Within DFT-r2SCAN, L12 MnPt3 is found to have a unit cell volume (4 atoms) of 59.87 Å³.

Within DFT-PBEsol, BaMgAu2Sn [I-4m2] is found to have a unit cell volume of 248.7 Å³, a number of atoms in the cell of 10 and a volume per atom of 24.87 Å³.

Lu8O8H7F [R3m] was studied in DFT-PBEsol, where its unit cell volume (hexagonal axes, 72 atoms) equals 836.2 Å³.

Within Stillinger-Weber (force field), Hg3ZnSeTe3 [Cm] is found to have a unit cell volume of 492.7 Å³ and a number of formula units Z of 2.

Pb21BiV6O28(PO4)7 [R3] was studied in r²SCAN+rVV10, where its unit cell volume (hexagonal axes, Z = 3) equals 3939 Å³ and its volume per atom equals 14.43 Å³.

BaCu4As2 [R-3m] was studied in r²SCAN+rVV10, where its unit cell volume (hexagonal axes, Z = 3) equals 369.6 Å³.

Within PET-OMat-S (machine-learned potential), V2MoRh [Fm-3m] is found to have a unit cell volume (Z = 4) of 225.4 Å³ and a volume per atom of 14.09 Å³.

Within vdW-DF, Sr6Si2SO [C2/m] is found to have a unit cell volume (Z = 2) of 622.7 Å³.

Within DFT-PBEsol, CaFeOTe [P2_1/m] is found to have a unit cell volume of 154.5 Å³ and a number of atoms in the cell of 8.

Within DFT-PBEsol, YPtGe2 [Cmcm] is found to have a unit cell volume of 307.0 Å³ and a number of atoms in the cell of 16.

Within DFT-PBEsol, Sc2CuHg [Fm-3m] is found to have a unit cell volume of 301.3 Å³ and a number of formula units Z of 4.

TlBe2F5 [P321] was studied in r²SCAN+rVV10, where its unit cell volume equals 109.5 Å³ and its number of atoms in the cell equals 8.